## Ba₂LaAg₅Se₆ (space group C2/m)
r2SCAN + spin-orbit coupling results
900 K intrinsic carrier concentration: 1e+16 cm^-3

## gold(111) on a calcium tungstate (112) (scheelite type) substrate
r2SCAN+rVV10 results
interlayer distance at the interface: 1.98 Å

## wurtzite AlN, Zr–vacancy complex (Zr_Al–Va_Al)
r2SCAN meta-GGA results
remark: v_Al can rearrange into a lower defect
pairing energy (isolated defects minus complex) for Zr_Al[+] + Va_Al[+] → (Zr_Al-Va_Al)[2+]: -0.47 eV
pairing energy (isolated defects minus complex) for Zr_Al[+] + Va_Al[0] → (Zr_Al-Va_Al)[+]: 0.31 eV
pairing energy (isolated defects minus complex) for Zr_Al[+] + Va_Al[−] → (Zr_Al-Va_Al)[0]: 1.29 eV
pairing energy (isolated defects minus complex) for Zr_Al[+] + Va_Al[2−] → (Zr_Al-Va_Al)[−]: 1.78 eV
pairing energy (isolated defects minus complex) for Zr_Al[+] + Va_Al[3−] → (Zr_Al-Va_Al)[2−]: 2.23 eV

## K2U2NpS6 (space group C2/m)
r2SCAN+rVV10 results
U 6d partial density of states at the Fermi level per eV per U atom: 0.061
U 5f partial density of states at the Fermi level per eV per U atom: 0.62
Np 6d partial density of states at the Fermi level per eV per Np atom: 0.073
Np 5f partial density of states at the Fermi level per eV per Np atom: 0.045
S 3p partial density of states at the Fermi level per eV per S atom: 0.020

## V₁₂AlSn₂Sb (space group Pmmm)
r2SCAN meta-GGA results
average Bader volume of V: 12.9 Å³
average Bader volume of Al: 14.2 Å³
average Bader volume of Sn: 22.0 Å³
average Bader volume of Sb: 23.0 Å³

## YScInN3 (space group P2/m)
MACE-MPA-0 (machine-learned potential) results
lowest zone-centre optic mode frequency (negative when imaginary): 79.36 cm⁻¹

## VRhIr4 (space group Cmmm)
r2SCAN meta-GGA results
L*: 88
a*: 0.00
b*: -1
CIELAB chroma C*: 1

## TaTi2W2Mo (space group Amm2)
GAM results
formation energy: 0.0 eV/atom